Calculated properties

I-4 Cu2ZnSnS4(100) on P-31m BaSb2O6(10-12) by r2SCAN+rVV10 → shortest distance across 2.02 Å
TiO2 (110) (P4_2/mnm) covered by rutile IrO2 (100), fit 2 by r2SCAN+rVV10 → shortest distance across 2.10 Å, interface dipole 0.944 eV
P-3m1 SiTe2(01-11) on P4/nmm CaHBr(001) by r2SCAN+rVV10 → shortest distance across 3.62 Å, interface dipole -0.10 eV
tetragonal LaCuOS (001) covered by tetragonal YSi2 (001) by r2SCAN+rVV10 → shortest distance across 2.33 Å, interface dipole 0.135 eV
orthorhombic AlInN2 (010) [wurtzite (10-10)] covered by hexagonal C (0001) by r2SCAN+rVV10 → shortest distance across 3.14 Å, interface dipole -0.803 eV
tetragonal CdZnTe2 (100) [zincblende (110)] covered by rhombohedral Ti2O3 (0001) by r2SCAN+rVV10 → shortest distance across 2.74 Å, interface dipole -0.521 eV
P6/mmm SrPd5(0001) on F-43m GaP(110) by r2SCAN+rVV10 → shortest distance across 2.25 Å, interface dipole 0.159 eV
Fd-3m YPt2(110) on Pna21 ZnSiN2(010) by r2SCAN+rVV10 → shortest distance across 2.16 Å, interface dipole -0.73 eV
cubic CsPbBr3 (110) covered by SiO2 (100) (I-42d) by r2SCAN+rVV10 → shortest distance across 2.24 Å
rhombohedral KLaO2 (10-14) covered by marcasite-type CuSe2 (010) by r2SCAN+rVV10 → shortest distance across 1.92 Å, interface dipole 2.20 eV
Fm-3m SrSe(100) on Cm B4C(010) by r2SCAN+rVV10 → shortest distance across 2.12 Å
SnSe (010) (Cmcm) covered by cubic ZnGa2O4 (100) by r2SCAN+rVV10 → shortest distance across 2.11 Å, interface dipole 1.03 eV
monoclinic Y2SiO5 (10-1) covered by L21 Co2FeAl (111) by r2SCAN+rVV10 → shortest distance across 1.83 Å, interface dipole 0.823 eV
orthorhombic AgCu2PS4 (110) covered by bcc Ta (110) by r2SCAN+rVV10 → shortest distance across 2.36 Å, interface dipole -0.08 eV
Fm-3m Au(111) on P3121 AlPO4(0001) by r2SCAN+rVV10 → shortest distance across 2.33 Å, interface dipole -1.79 eV
tetragonal TeO2 (101) covered by δ-NbN (100) by r2SCAN+rVV10 → shortest distance across 1.78 Å, interface dipole -0.85 eV
tetragonal AlInP2 (001) [zincblende (100)] covered by fcc Cu (100) by r2SCAN+rVV10 → shortest distance across 2.42 Å, interface dipole 0.63 eV
hexagonal AlN (11-20) covered by cubic Ir (110) by r2SCAN+rVV10 → shortest distance across 2.07 Å, interface dipole 0.81 eV
R-3c Ga2O3(10-11) on P42/mnm GeO2(101) by r2SCAN+rVV10 → shortest distance across 1.90 Å
rock-salt MgO (100) covered by orthorhombic PtGe2 (010) by r2SCAN+rVV10 → shortest distance across 2.20 Å, interface dipole 2.44 eV
tetragonal AlInP2 (100) [zincblende (110)] covered by hexagonal Ho (10-10) by r2SCAN+rVV10 → shortest distance across 2.60 Å, interface dipole -1.08 eV
cubic Si (111) covered by apatite Ca5P3O12F (11-20) by r2SCAN+rVV10 → shortest distance across 1.74 Å
tetragonal Ba2ZnN2 (001) covered by cubic Ir (100), fit 2 by r2SCAN+rVV10 → shortest distance across 3.32 Å, interface dipole 4.04 eV
2H-AgAlO2 (10-10) covered by hexagonal Hf2S (0001) by r2SCAN+rVV10 → shortest distance across 2.17 Å, interface dipole 0.44 eV
P4/mmm TiAl(110) on I-4 Cu2ZnSnSe4(100) by r2SCAN+rVV10 → shortest distance across 2.46 Å, interface dipole -0.35 eV
hexagonal InN (11-20) covered by cubic LaMg (110) by r2SCAN+rVV10 → shortest distance across 2.11 Å, interface dipole -1.21 eV
tetragonal RbAgO (110) covered by cubic C (110) by r2SCAN+rVV10 → shortest distance across 3.16 Å
cubic Gd2O3 (110) covered by cubic Nb3Ge (110) by r2SCAN+rVV10 → shortest distance across 1.97 Å, interface dipole 1.78 eV
tetragonal K2UO4 (001) covered by pyrite-type PdSb2 (100) by r2SCAN+rVV10 → shortest distance across 3.08 Å, interface dipole 0.87 eV
trigonal SiO2 (10-10) covered by β-Ta2N (10-10) by r2SCAN+rVV10 → shortest distance across 2.12 Å
tetragonal NaMgAs (001) covered by hexagonal AuSn (10-11) by r2SCAN+rVV10 → shortest distance across 2.51 Å, interface dipole 2.17 eV
Pm-3m NbIr3(110) on R-3c LaAlO3(10-14) by r2SCAN+rVV10 → shortest distance across 1.95 Å, interface dipole 0.05 eV